Within r2SCAN+rVV10, C6H6N2O2 [P2_1/c] is found to have an energy separation between the two highest valence bands of 0.00 eV.
BaCaMgSb2 [Cmc21] was studied in r2SCAN+rVV10, where its energy separation between the two highest valence bands equals 0.30 eV.